r2SCAN+rVV10 run on LaNdCl6 [P-6, hexagonal] finished: conventional cell volume = 205.9 Å³, number of formula units Z = 1
r2SCAN+rVV10 run on RbClF2 [I4/mcm, tetragonal] finished: conventional cell volume = 317.3 Å³, number of atoms in the cell = 16
PBE+D3(BJ) run on Bi2SeTe2 [R-3m, rhombohedral] finished: unit-cell volume (hexagonal axes, Z = 3) = 475.8 Å³
r2SCAN meta-GGA run on CaGa2Al2Ti5N10 [P3m1, trigonal] finished: unit cell volume (20 atoms) = 208.6 Å³, volume per atom = 10.43 Å³